{"formula": "cubic NiV6Si", "sg": "Pm-3", "xc": "DFT-PBEsol", "volume of the conventional unit cell (8 atoms) [Å³]": 99.41, "volume per atom [Å³]": 12.43}
{"formula": "chalcopyrite SnZnSb2", "xc": "optPBE-vdW", "volume of the conventional unit cell (Z = 4) [Å³]": 531.0}
{"formula": "CaLa2Sc", "sg": "P-3m1", "xc": "optB88-vdW", "volume of the conventional unit cell (4 atoms) [Å³]": 140.8}
{"formula": "rhombohedral NpHgRb2Br6", "sg": "R-3", "xc": "r2SCAN+rVV10", "volume of the conventional unit cell (hexagonal axes) [Å³]": 1126, "number of formula units Z": 3, "volume per atom [Å³]": 37.53}
{"formula": "CaSm2Ni2", "sg": "R-3m", "xc": "DFT-r2SCAN", "volume of the conventional unit cell (hexagonal axes, 15 atoms) [Å³]": 417.0, "volume per atom [Å³]": 27.80}
{"formula": "trigonal CdCa2O3", "sg": "P-3m1", "xc": "MACE-MPA-0 (machine-learned potential)", "volume of the conventional unit cell (6 atoms) [Å³]": 83.42, "volume per atom [Å³]": 13.90}
{"formula": "orthorhombic MnCs2H3F3", "sg": "Fmm2", "xc": "PET-OMat-S+D3(BJ) (machine-learned potential)", "volume of the conventional unit cell (36 atoms) [Å³]": 700.7}
{"formula": "orthorhombic Hg3BeTeS3", "sg": "Amm2", "xc": "DFT-HSE06", "volume of the conventional unit cell (16 atoms) [Å³]": 398.1}
{"formula": "monoclinic Al8CdCaO14", "sg": "C2", "xc": "DFT-PBEsol", "volume of the conventional unit cell (48 atoms) [Å³]": 590.7, "volume per atom [Å³]": 12.31}
{"formula": "coloradoite (HgTe)", "xc": "MACE-MPA-0+D3(BJ) (machine-learned potential)", "volume of the conventional unit cell [Å³]": 283.3, "number of formula units Z": 4, "volume per atom [Å³]": 35.42}
{"formula": "trigonal Al2GaP3", "sg": "P3m1", "xc": "DFT-PBE", "volume of the conventional unit cell (6 atoms) [Å³]": 125.2}
{"formula": "hexagonal Ni3ScH", "sg": "P63/mmc", "xc": "DFT-r2SCAN", "volume of the conventional unit cell [Å³]": 103.3, "number of atoms in the cell": 10, "volume per atom [Å³]": 10.33}